DFT results

r2SCAN run on Sc5Rh6Au (Immm, orthorhombic) finished: elastic constant (C11) = 234 GPa, elastic constant (C12) = 136 GPa, elastic constant (C13) = 104 GPa, elastic constant (C22) = 208 GPa, elastic constant (C23) = 135 GPa, elastic constant (C33) = 228 GPa